{"formula": "monoclinic PtScSi3", "sg": "#10", "xc": "DFT-r2SCAN", "remark": "metallic, and in good metals electrons carry most of the heat", "Pugh ratio (K/G)": 2.15, "P-wave velocity VP [km/s]": 5.79, "transverse sound velocity [km/s]": 3.10, "average speed of sound [km/s]": 3.47, "TD [K]": 403, "κph,min [W/mK]": 1.0}
{"formula": "orthorhombic Cu4HfY2Ge4", "sg": "#71", "xc": "DFT-r2SCAN", "C_abs/V of a small sphere in water (400–700 nm) [μm²/μm³]": 12, "C_abs/V of a small sphere in water (700–1350 nm) [μm²/μm³]": 5.6}
{"formula": "tetragonal Al4Ag8Y", "sg": "#139", "xc": "DFT-r2SCAN", "shortest Ag–Al distance [Å]": 2.68, "Al–Al nearest-neighbor distance [Å]": 2.68, "shortest Y–Ag distance [Å]": 3.17}
{"formula": "tetragonal AlAu4Cu2", "sg": "#139", "xc": "DFT-r2SCAN", "bulk modulus B [GPa]": 138}